At the r2SCAN meta-GGA level, CuMgSc4 in P4/mmm shows a mean Bader basin volume V_Bader of Sc of 18.0 Å^3, a mean Bader basin volume V_Bader of Mg of 27.9 Å^3 and a mean Bader basin volume V_Bader of Cu of 25.5 Å^3.
According to r2SCAN+rVV10, K2S in P63/mmc has a mean Bader basin volume V_Bader of K of 20.9 Å^3 and a mean Bader basin volume V_Bader of S of 40.9 Å^3.
According to r2SCAN meta-GGA, AgMnS2 in P63/mmc has a mean Bader basin volume V_Bader of Ag of 24.7 Å^3, a mean Bader basin volume V_Bader of Mn of 9.9 Å^3 and a mean Bader basin volume V_Bader of S of 22.9 Å^3.
At the r2SCAN+rVV10 level, CuSe3I in R-3m shows a mean Bader basin volume V_Bader of Cu of 15.0 Å^3, a mean Bader basin volume V_Bader of Se of 26.8 Å^3 and a mean Bader basin volume V_Bader of I of 39.4 Å^3.
According to r2SCAN+rVV10, Cs2Ag2CdCl6 in R-3m has a mean Bader basin volume V_Bader of Cs of 39.8 Å^3, a mean Bader basin volume V_Bader of Ag of 22.2 Å^3, a mean Bader basin volume V_Bader of Cd of 15.6 Å^3 and a mean Bader basin volume V_Bader of Cl of 31.7 Å^3.
At the r2SCAN meta-GGA level, Au2GaAl3 in P-4m2 shows a mean Bader basin volume V_Bader of Au of 34.6 Å^3, a mean Bader basin volume V_Bader of Ga of 16.0 Å^3 and a mean Bader basin volume V_Bader of Al of 7.9 Å^3.
At the r2SCAN meta-GGA level, Am2O6Th in P-3m1 shows a mean Bader basin volume V_Bader of Th of 16.8 Å^3, a mean Bader basin volume V_Bader of Am of 15.3 Å^3 and a mean Bader basin volume V_Bader of O of 12.5 Å^3.
According to r2SCAN meta-GGA, OsRhSc2 in Fm-3m has a mean Bader basin volume V_Bader of Sc of 9.8 Å^3, a mean Bader basin volume V_Bader of Os of 24.9 Å^3 and a mean Bader basin volume V_Bader of Rh of 21.4 Å^3.
At the r2SCAN meta-GGA level, Ru6Ta5Zr in P2/m shows a mean Bader basin volume V_Bader of Zr of 11.8 Å^3, a mean Bader basin volume V_Bader of Ta of 13.8 Å^3 and a mean Bader basin volume V_Bader of Ru of 18.5 Å^3.
According to r2SCAN meta-GGA, Sc6Co5Ru in Immm has a mean Bader basin volume V_Bader of Sc of 10.6 Å^3, a mean Bader basin volume V_Bader of Co of 19.9 Å^3 and a mean Bader basin volume V_Bader of Ru of 24.1 Å^3.
At the r2SCAN+rVV10 level, Ce2K3S6V in C2/m shows a mean Bader basin volume V_Bader of K of 20.7 Å^3, a mean Bader basin volume V_Bader of Ce of 19.3 Å^3, a mean Bader basin volume V_Bader of V of 12.0 Å^3 and a mean Bader basin volume V_Bader of S of 31.5 Å^3.
According to r2SCAN meta-GGA, MnNi6Rh5 in Immm has a mean Bader basin volume V_Bader of Mn of 10.2 Å^3, a mean Bader basin volume V_Bader of Ni of 10.9 Å^3 and a mean Bader basin volume V_Bader of Rh of 14.7 Å^3.